{"compound": "YZrFe4Si4", "space_group": "P4/mmm, tetragonal", "method": "r2SCAN+SOC", "spin magnetization μ₀M [T]": 0.79}
{"compound": "YCo4", "space_group": "I4/mmm", "method": "r2SCAN+SOC", "spin magnetization μ₀M [T]": 1.05}
{"compound": "LaFe9Si4", "space_group": "I4/mcm, tetragonal", "method": "r2SCAN+SOC", "spin magnetization μ₀M [T]": 1.34}
{"compound": "Hf2V3Mn", "space_group": "R-3m, rhombohedral", "method": "r2SCAN+SOC", "spin magnetization μ₀M [T]": 0.19}
{"compound": "Cr2SnGeO8", "space_group": "C2/m, monoclinic", "method": "r2SCAN+SOC", "spin magnetization μ₀M [T]": 0.38}
{"compound": "La2Ru3Al", "space_group": "P63/mmc", "method": "r2SCAN+SOC", "spin magnetization μ₀M [T]": 0.20}
{"compound": "Co5B2P", "space_group": "I4/mcm, tetragonal", "method": "r2SCAN+SOC", "spin magnetization μ₀M [T]": 0.93}
{"compound": "CrNiRu3", "space_group": "P2_1/m, monoclinic", "method": "r2SCAN+SOC", "spin magnetization μ₀M [T]": 0.11}
{"compound": "MoMnCo4", "space_group": "F-43m, cubic", "method": "r2SCAN+SOC", "spin magnetization μ₀M [T]": 1.51}
{"compound": "Ni2Pd6Zn", "space_group": "Fmmm, orthorhombic", "method": "r2SCAN+SOC", "spin magnetization μ₀M [T]": 0.30}
{"compound": "MnNi3", "space_group": "R-3m", "method": "r2SCAN+SOC", "spin magnetization μ₀M [T]": 1.46, "lab value": "MnNi3 (Pm-3m): saturation magnetisation 1.09 T (0 K, atomically ordered, absolute saturation)"}
{"compound": "V4Mn3Ni", "space_group": "Pmmm, orthorhombic", "method": "r2SCAN+SOC", "spin magnetization μ₀M [T]": 0.14}